* Ba(OH)Cl·4H2O [P-1]: r2SCAN+rVV10 shifted to the HSE06 gap principal refractive index at 589 nm (20° from b) 1.56, n at 589 nm along the indicatrix axis 29° from the crystallographic c axis 1.57, index of refraction at 589 nm along a principal axis tilted 23° from a 1.57
* monoclinic Bi₃CuS₅ (bismuth copper sulfide) [C2/m]: r2SCAN shifted to the HSE06 gap n at 589 nm along the indicatrix axis 28° from the crystallographic c axis 4.10, index of refraction at 589 nm along a principal axis tilted 32° from a 4.59, refractive index for 589 nm light polarised parallel to the b-axis 4.78
* monoclinic NaAgZn₂F₆ (sodium silver zinc fluoride) [C2/c]: r2SCAN shifted to the HSE06 gap refractive index for 589 nm light polarised parallel to the b-axis 1.51, n at 589 nm along the indicatrix axis 33° from the crystallographic c axis 1.52, index of refraction at 589 nm along a principal axis tilted 38° from a 1.53
* monoclinic CoMnFe(PO₄)₃ [Pm]: r2SCAN+U shifted to the HSE06 gap refractive index for 589 nm light polarised parallel to the b-axis 1.94, n at 589 nm along the indicatrix axis 18° from the crystallographic c axis 1.98, index of refraction at 589 nm along a principal axis tilted 18° from a 2.14